Calculated properties

At the r2SCAN+rVV10 level, C₁₆H₂₂Fe₃N₂O₂₀P₄ (P-1, #2) shows an energy above hull of 190 meV/atom, a cohesive energy of 4.91 eV/atom, a states at Fermi level of 0.15 per eV per atom, an unenhanced Sommerfeld coefficient of 23.4 mJ/(mol K²) and a density of 2.18 g/cm³.

At the r²SCAN level, CuPdSe4 (C2/m) shows an energy above hull of 68 meV/atom, a cohesive energy of 3.18 eV/atom, a states at Fermi level of 0.37 per eV per atom, an unenhanced Sommerfeld coefficient of 5.28 mJ/(mol K²) and a density of 6.89 g/cm³.

At the r²SCAN level, NdCo₂In (Pmma, #51) shows an energy above hull of 72 meV/atom, a states at Fermi level of 0.58 per eV per atom, an unenhanced Sommerfeld coefficient of 5.48 mJ/(mol K²), a density of 8.09 g/cm³ and a net moment without 4f moments of 3.67 μB per formula unit.

According to r²SCAN, ScMo2 (P63/mmc) has an energy above hull of 37 meV/atom, a cohesive energy of 5.06 eV/atom, a states at Fermi level of 1.07 per eV per atom, an unenhanced Sommerfeld coefficient of 7.56 mJ/(mol K²) and a density of 7.25 g/cm³.

At the r²SCAN level, manganese mononitride (MnN) (P6₃/mmc, #194) shows an energy above hull of 126 meV/atom, a cohesive energy of 4.47 eV/atom, a states at Fermi level of 0.38 per eV per atom, an unenhanced Sommerfeld coefficient of 1.80 mJ/(mol K²) and a density of 6.20 g/cm³.

At the r²SCAN level, LaPt₄Si₁₂ (Im-3, #204) shows an energy above hull of 45 meV/atom, a cohesive energy of 5.33 eV/atom, a states at Fermi level of 0.56 per eV per atom, an unenhanced Sommerfeld coefficient of 22.6 mJ/(mol K²), a density of 7.10 g/cm³ and a formation energy with spin-orbit coupling of -0.470 eV/atom.

According to r²SCAN, Y3NbCo8 (R3m) has an energy above hull of 116 meV/atom, a cohesive energy of 4.74 eV/atom, a states at Fermi level of 0.84 per eV per atom, an unenhanced Sommerfeld coefficient of 23.9 mJ/(mol K²) and a density of 7.83 g/cm³.

At the r2SCAN+rVV10 level, Nb₂SeS₃ (R-3m, #166) shows an energy above hull of 60 meV/atom, a cohesive energy of 5.37 eV/atom, a states at Fermi level of 0.57 per eV per atom, an unenhanced Sommerfeld coefficient of 8.04 mJ/(mol K²) and a density of 4.83 g/cm³.

According to r²SCAN, NbRhZn (Imm2, #44) has an energy above hull of 90 meV/atom, a cohesive energy of 4.82 eV/atom, a states at Fermi level of 0.52 per eV per atom, an unenhanced Sommerfeld coefficient of 3.69 mJ/(mol K²) and a density of 9.65 g/cm³.

At the r²SCAN level, CaY₂Cu₆ (P6/mmm, #191) shows an energy above hull of 31 meV/atom, a cohesive energy of 3.92 eV/atom, a states at Fermi level of 0.55 per eV per atom, an unenhanced Sommerfeld coefficient of 11.61 mJ/(mol K²) and a density of 5.97 g/cm³.

According to r²SCAN, CaMg₄Zn₂ (Cmmm, #65) has an energy above hull of 15 meV/atom, a cohesive energy of 1.82 eV/atom, a states at Fermi level of 0.44 per eV per atom, an unenhanced Sommerfeld coefficient of 7.28 mJ/(mol K²) and a density of 2.84 g/cm³.

At the r²SCAN level, Ta2NbAu (Cmmm) shows an energy above hull of 70 meV/atom, a cohesive energy of 6.50 eV/atom, a states at Fermi level of 0.70 per eV per atom, an unenhanced Sommerfeld coefficient of 6.56 mJ/(mol K²), a density of 15.28 g/cm³ and a formation energy with spin-orbit coupling of -0.069 eV/atom.

At the r²SCAN level, YPd₄Ga₈ (I4/mmm, #139) shows an energy above hull of 55 meV/atom, a cohesive energy of 3.88 eV/atom, a states at Fermi level of 0.27 per eV per atom, an unenhanced Sommerfeld coefficient of 8.3 mJ/(mol K²) and a density of 8.43 g/cm³.

According to r²SCAN, LaYPd₄ (Cmcm, #63) has an energy above hull of 33 meV/atom, a cohesive energy of 4.93 eV/atom, a states at Fermi level of 0.28 per eV per atom, an unenhanced Sommerfeld coefficient of 3.96 mJ/(mol K²) and a density of 8.91 g/cm³.

According to r²SCAN, Sc4Rh5Zn (P4/mmm) has an energy above hull of 16 meV/atom, a cohesive energy of 5.45 eV/atom, a states at Fermi level of 0.25 per eV per atom, an unenhanced Sommerfeld coefficient of 5.9 mJ/(mol K²) and a density of 7.97 g/cm³.

At the r²SCAN level, La₄IrAl (F-43m, #216) shows an energy above hull of 4 meV/atom, a cohesive energy of 4.92 eV/atom, a states at Fermi level of 0.98 per eV per atom, an unenhanced Sommerfeld coefficient of 13.86 mJ/(mol K²), a density of 7.26 g/cm³ and a formation energy with spin-orbit coupling of -0.501 eV/atom.

At the r²SCAN level, CaCr₂B₆ (Immm, #71) shows an energy above hull of 9 meV/atom, a cohesive energy of 5.57 eV/atom, a states at Fermi level of 0.34 per eV per atom, an unenhanced Sommerfeld coefficient of 7.11 mJ/(mol K²) and a density of 4.16 g/cm³.

According to r²SCAN, Sr₂PtGa₄Sn₂ (I4/mmm, #139) has an energy above hull of 134 meV/atom, a cohesive energy of 3.53 eV/atom, a states at Fermi level of 0.29 per eV per atom, an unenhanced Sommerfeld coefficient of 6.21 mJ/(mol K²), a density of 7.11 g/cm³ and a formation energy with spin-orbit coupling of -0.506 eV/atom.

At the r²SCAN level, Sc₆HfZr₅ (C2/m, #12) shows an energy above hull of 99 meV/atom, a cohesive energy of 4.83 eV/atom, a states at Fermi level of 1.53 per eV per atom, an unenhanced Sommerfeld coefficient of 43.2 mJ/(mol K²), a density of 5.29 g/cm³ and a formation energy with spin-orbit coupling of 0.085 eV/atom.

According to r²SCAN, Mg₂Zr (I4/mmm, #139) has an energy above hull of 12 meV/atom, a states at Fermi level of 0.35 per eV per atom, an unenhanced Sommerfeld coefficient of 2.46 mJ/(mol K²) and a density of 3.48 g/cm³.

According to r²SCAN, TiAlB₄ (Immm, #71) has an energy above hull of 56 meV/atom, a cohesive energy of 6.04 eV/atom, a states at Fermi level of 0.20 per eV per atom, an unenhanced Sommerfeld coefficient of 2.82 mJ/(mol K²) and a density of 3.85 g/cm³.

At the r²SCAN level, V₂Ni₆Pd (C2/m, #12) shows an energy above hull of 46 meV/atom, a cohesive energy of 4.76 eV/atom, a states at Fermi level of 0.82 per eV per atom, an unenhanced Sommerfeld coefficient of 17.37 mJ/(mol K²) and a density of 9.11 g/cm³.

At the r²SCAN level, BaSr₂ (R-3m, #166) shows an energy above hull of 0.0 meV/atom, a cohesive energy of 1.89 eV/atom, a states at Fermi level of 0.78 per eV per atom, an unenhanced Sommerfeld coefficient of 5.49 mJ/(mol K²) and a density of 2.89 g/cm³.

According to r²SCAN, Ba₆AuIn (R-3, #148) has an energy above hull of 89 meV/atom, a cohesive energy of 2.56 eV/atom, a states at Fermi level of 0.90 per eV per atom, an unenhanced Sommerfeld coefficient of 17.04 mJ/(mol K²), a density of 4.07 g/cm³ and a formation energy with spin-orbit coupling of -0.305 eV/atom.